Calculated properties

Within r²SCAN, wurtzite AlN (space group P63mc) (remark: signs depend on the cell's orientation) is found to have a piezoelectric modulus e15 of -0.31 C/m², a piezoelectric modulus e31 of -0.59 C/m² and a piezoelectric modulus e33 of 1.51 C/m². In experiments on it, the piezoelectric coefficient e15 is -0.48 C/m² (hexagonal), the piezoelectric coefficient e31 is -0.58 C/m² (wurtzite, 298 K) and the piezoelectric coefficient e33 is 1.55 C/m² (wurtzite, 298 K).
Within r²SCAN, SrAg2SnS4 (space group I222) (remark: signs depend on the cell's orientation) is found to have a piezoelectric modulus e14 of -0.14 C/m², a piezoelectric modulus e25 of -0.05 C/m² and a piezoelectric modulus e36 of 0.00 C/m².
Within r2SCAN+rVV10 and r2SCAN, GaPTeSe3 (space group P1, No. 1) (remark: signs depend on the cell's orientation) is found to have a piezoelectric modulus e21 of 0.17 C/m², a piezoelectric modulus e22 of 0.08 C/m², a piezoelectric modulus e23 of 0.01 C/m², a piezoelectric modulus e24 of 0.03 C/m², a piezoelectric modulus e25 of 0.14 C/m² and a piezoelectric modulus e26 of 0.05 C/m².
Within r²SCAN, Li2ZnSnSe4 (space group Pc) (remark: signs depend on the cell's orientation) is found to have a piezoelectric modulus e11 of -0.16 C/m², a piezoelectric modulus e12 of 0.10 C/m², a piezoelectric modulus e13 of 0.12 C/m², a piezoelectric modulus e15 of -0.01 C/m², a piezoelectric modulus e24 of 0.01 C/m² and a piezoelectric modulus e26 of 0.10 C/m².
V4O7F5 (space group P1) was studied in r2SCAN+U and HSE06 (remark: signs depend on the cell's orientation), where its piezoelectric modulus e21 equals -1.11 C/m², its piezoelectric modulus e22 equals 0.48 C/m², its piezoelectric modulus e23 equals 0.46 C/m², its piezoelectric modulus e24 equals -1.34 C/m², its piezoelectric modulus e25 equals 0.79 C/m² and its piezoelectric modulus e26 equals 0.48 C/m².
Within r²SCAN, BiMgO3 (space group R3) (remark: signs depend on the cell's orientation) is found to have a piezoelectric modulus e11 of 0.06 C/m², a piezoelectric modulus e14 of 0.02 C/m², a piezoelectric modulus e15 of -0.26 C/m², a piezoelectric modulus e22 of 0.21 C/m², a piezoelectric modulus e31 of -0.76 C/m² and a piezoelectric modulus e33 of -0.55 C/m².
Within r²SCAN, Ba5Re3O15Cl (space group P63cm) (remark: signs depend on the cell's orientation) is found to have a piezoelectric modulus e15 of -0.22 C/m², a piezoelectric modulus e31 of 0.16 C/m² and a piezoelectric modulus e33 of -0.32 C/m².
HfTi2Pd4Sb4 (space group I-42m, No. 121) was studied in r²SCAN (remark: signs depend on the cell's orientation), where its piezoelectric modulus e14 equals -0.09 C/m² and its piezoelectric modulus e36 equals -0.05 C/m².
zinc aluminum telluride (space group P-42m, No. 111) was studied in r2SCAN+rVV10 and r2SCAN (remark: signs depend on the cell's orientation), where its piezoelectric modulus e14 equals 0.07 C/m² and its piezoelectric modulus e36 equals 0.07 C/m².
germanium-III was studied in r²SCAN (remark: signs depend on the cell's orientation), where its piezoelectric modulus e14 equals -0.20 C/m².
Within PBEsol+U, Cu5Sc5O13 (space group P1) (remark: signs depend on the cell's orientation) is found to have a piezoelectric modulus e21 of 0.02 C/m², a piezoelectric modulus e22 of 0.39 C/m², a piezoelectric modulus e23 of 0.19 C/m², a piezoelectric modulus e24 of -0.28 C/m², a piezoelectric modulus e25 of 0.25 C/m² and a piezoelectric modulus e26 of 0.04 C/m².
Within r²SCAN, Cs2LiPO4 (space group Cmc21, No. 36) (remark: signs depend on the cell's orientation) is found to have a piezoelectric modulus e15 of 0.01 C/m², a piezoelectric modulus e24 of 0.04 C/m², a piezoelectric modulus e31 of -0.07 C/m², a piezoelectric modulus e32 of -0.04 C/m² and a piezoelectric modulus e33 of -0.04 C/m².
diyttrium tricarbonate (space group I213, No. 199) was studied in r²SCAN (remark: signs depend on the cell's orientation), where its piezoelectric modulus e14 equals -0.10 C/m².
Within r2SCAN and PBEsol+U, Cu4MnSi2S7 (space group C2, No. 5) (remark: signs depend on the cell's orientation) is found to have a piezoelectric modulus e14 of -0.13 C/m², a piezoelectric modulus e16 of 0.10 C/m², a piezoelectric modulus e21 of 0.11 C/m², a piezoelectric modulus e22 of -0.01 C/m², a piezoelectric modulus e23 of -0.06 C/m² and a piezoelectric modulus e25 of -0.08 C/m².
scandium zirconate (space group P1, No. 1) was studied in r²SCAN (remark: signs depend on the cell's orientation), where its piezoelectric modulus e11 equals 0.02 C/m², its piezoelectric modulus e12 equals -0.03 C/m², its piezoelectric modulus e13 equals 0.03 C/m², its piezoelectric modulus e14 equals -0.01 C/m², its piezoelectric modulus e15 equals -0.06 C/m² and its piezoelectric modulus e16 equals 0.00 C/m².
Ni3FeSe4 (space group P-43m) was studied in r2SCAN+U and HSE06 (remark: signs depend on the cell's orientation), where its piezoelectric modulus e11 equals 0.04 C/m², its piezoelectric modulus e12 equals -0.11 C/m², its piezoelectric modulus e13 equals -0.01 C/m², its piezoelectric modulus e14 equals 0.14 C/m², its piezoelectric modulus e15 equals -0.03 C/m² and its piezoelectric modulus e16 equals 0.10 C/m².
eulytine (bismuth orthosilicate) was studied in r²SCAN (remark: signs depend on the cell's orientation), where its piezoelectric modulus e14 equals -0.09 C/m².
Within r²SCAN, zinc-blende cadmium monosulfide (space group F-43m, No. 216) (remark: signs depend on the cell's orientation) is found to have a piezoelectric modulus e14 of 0.29 C/m².
SrAu2SnS4 (space group I222, No. 23) was studied in r2SCAN+rVV10 and r2SCAN (remark: signs depend on the cell's orientation), where its piezoelectric modulus e14 equals -0.34 C/m², its piezoelectric modulus e25 equals -0.09 C/m² and its piezoelectric modulus e36 equals -0.84 C/m².
NiS3O9 (space group Cc) was studied in r2SCAN+U and HSE06 (remark: signs depend on the cell's orientation), where its piezoelectric modulus e31 equals 0.07 C/m², its piezoelectric modulus e32 equals -0.16 C/m², its piezoelectric modulus e33 equals -0.04 C/m² and its piezoelectric modulus e35 equals -0.10 C/m².
CuCr4TiSe8 (space group F-43m, No. 216) was studied in r2SCAN+U and HSE06 (remark: signs depend on the cell's orientation), where its piezoelectric modulus e14 equals 0.26 C/m².
AgMgGaSe3 (space group Cm, No. 8) was studied in r2SCAN+rVV10 and r2SCAN (remark: signs depend on the cell's orientation), where its piezoelectric modulus e31 equals 0.11 C/m², its piezoelectric modulus e32 equals -0.11 C/m², its piezoelectric modulus e33 equals 0.06 C/m² and its piezoelectric modulus e35 equals 0.09 C/m².
BaAs2 (space group Pc, No. 7) was studied in r2SCAN+rVV10 and r2SCAN (remark: signs depend on the cell's orientation), where its piezoelectric modulus e31 equals -0.11 C/m², its piezoelectric modulus e32 equals -0.09 C/m², its piezoelectric modulus e33 equals 0.22 C/m² and its piezoelectric modulus e35 equals 0.17 C/m².
TlCd(NO2)3 (space group R3, No. 146) was studied in r²SCAN (remark: signs depend on the cell's orientation), where its piezoelectric modulus e11 equals -0.14 C/m², its piezoelectric modulus e14 equals -0.02 C/m², its piezoelectric modulus e15 equals -0.05 C/m², its piezoelectric modulus e22 equals -0.01 C/m², its piezoelectric modulus e31 equals -0.17 C/m² and its piezoelectric modulus e33 equals -0.18 C/m².
Within r²SCAN, Li2O2 (space group P-62m) (remark: signs depend on the cell's orientation) is found to have a piezoelectric modulus e11 of -0.22 C/m².
Mn2CrTaO6 (space group R3, No. 146) was studied in r2SCAN+U and HSE06 (remark: signs depend on the cell's orientation), where its piezoelectric modulus e11 equals -0.02 C/m², its piezoelectric modulus e14 equals -0.01 C/m², its piezoelectric modulus e15 equals 0.12 C/m², its piezoelectric modulus e22 equals 0.04 C/m², its piezoelectric modulus e31 equals -0.16 C/m² and its piezoelectric modulus e33 equals 1.75 C/m².
IrNb3(PO4)6 (space group R3) was studied in r²SCAN (remark: signs depend on the cell's orientation), where its piezoelectric modulus e11 equals 0.00 C/m², its piezoelectric modulus e14 equals 0.07 C/m², its piezoelectric modulus e15 equals 0.13 C/m², its piezoelectric modulus e22 equals 0.11 C/m², its piezoelectric modulus e31 equals 0.15 C/m² and its piezoelectric modulus e33 equals 0.01 C/m².
Zn4B6O13 (space group I-43m, No. 217) was studied in r²SCAN (remark: signs depend on the cell's orientation), where its piezoelectric modulus e14 equals -0.16 C/m².
Within r2SCAN+rVV10 and r2SCAN, lithium formate monohydrate (space group Pna21, No. 33) (remark: signs depend on the cell's orientation) is found to have a piezoelectric modulus e15 of -0.05 C/m², a piezoelectric modulus e24 of 0.08 C/m², a piezoelectric modulus e31 of 0.03 C/m², a piezoelectric modulus e32 of 0.03 C/m² and a piezoelectric modulus e33 of -0.22 C/m².
Within r²SCAN, SrWON2 (space group P1) (remark: signs depend on the cell's orientation) is found to have a piezoelectric modulus e21 of -1.11 C/m², a piezoelectric modulus e22 of 1.95 C/m², a piezoelectric modulus e23 of -0.44 C/m², a piezoelectric modulus e24 of -2.14 C/m², a piezoelectric modulus e25 of -0.23 C/m² and a piezoelectric modulus e26 of -0.29 C/m².
Mg2GaSbO6 (space group R3, No. 146) was studied in r²SCAN (remark: signs depend on the cell's orientation), where its piezoelectric modulus e11 equals -0.10 C/m², its piezoelectric modulus e14 equals 0.08 C/m², its piezoelectric modulus e15 equals 0.41 C/m², its piezoelectric modulus e22 equals 0.24 C/m², its piezoelectric modulus e31 equals 0.00 C/m² and its piezoelectric modulus e33 equals 0.47 C/m².
Within r2SCAN+rVV10 and r2SCAN, Na4SnSe4 (space group P-421c, No. 114) (remark: signs depend on the cell's orientation) is found to have a piezoelectric modulus e14 of 0.17 C/m² and a piezoelectric modulus e36 of 0.07 C/m².